tetragonal Cs2SiH2Br4 (space group I4/mmm, No. 139), gap: G0W0, wavelength: 589, thickness: 500 by G0W0 from r2SCAN => calculated band gap by G0W0 to which the spectrum is moved 6.40 eV
monoclinic ordered HfSn0.5Ge0.5Te3 (space group Cm, No. 8), gap: G0W0, wavelength: 1064, thickness: 500 by G0W0 from r2SCAN => calculated band gap by G0W0 to which the spectrum is moved 0.64 eV
tetragonal Sc2Ba3O5Te (space group P4/mmm, No. 123) by G0W0 from r2SCAN => calculated band gap by G0W0 to which the spectrum is moved 3.46 eV, calculated band gap by G0W0 3.46 eV
KZn2PS (space group I4mm), gap: G0W0, wavelength: 589, thickness: 500 by G0W0 from r2SCAN => calculated band gap by G0W0 to which the spectrum is moved 3.15 eV
triclinic SnLi2Rb2O4 (space group P-1, No. 2), gap: G0W0, wavelength: 589, thickness: 500 by G0W0 from r2SCAN => calculated band gap by G0W0 to which the spectrum is moved 5.29 eV
triclinic As8O11 (space group P1, No. 1) by G0W0 from r2SCAN => calculated band gap by G0W0 to which the spectrum is moved 3.54 eV, calculated band gap by G0W0 3.54 eV
trigonal SnMg3I6Cl2 (space group P-3m1, No. 164) by G0W0 from r2SCAN => calculated band gap by G0W0 to which the spectrum is moved 3.84 eV, calculated band gap by G0W0 3.84 eV